Simulation summary

Formula; Space group; Functional; Result
KPd4F12; Im-3; r²SCAN; volume of the unit cell (Z = 2) 500.1 Å³
Hf₂N₂O₃Zr; Amm2; GGA-PBEsol; "volume of the unit cell 446.0 Å³; number of atoms in the cell 32; volume per atom 13.94 Å³"
NNbO; I4₁md; GGA-PBE; "volume of the unit cell 159.6 Å³; number of formula units Z 4"
MoSe2; R3m; HSE06+D3; volume of the unit cell (hexagonal axes, 9 atoms) 169.4 Å³